Computed values

ordered ScPtIn0.5Ga1.5 in No. 8 was studied in r2SCAN, where its electronic density of states at the Fermi level N(EF) equals 0.35 per eV per atom.